At the MACE-MPA-0 (machine-learned potential) level, Ga2AlN3 (Cm) shows a cell volume V of 272.7 Å³ and a number of atoms in the cell of 24. At the GGA-PBE level, SiPt (Pmma, orthorhombic) shows a cell volume V of 58.98 Å³ and a number of atoms in the cell of 4. According to r²SCAN, BaFe2GeSe6 (P4/ncc, tetragonal) has a cell volume V of 1189 Å³, a number of formula units Z of 4 and a volume per atom of 29.72 Å³. At the r²SCAN level, Mg2Hg3S4Se (R3m) shows a cell volume V (hexagonal axes) of 759.5 Å³, a number of atoms in the cell of 30 and a volume per atom of 25.32 Å³.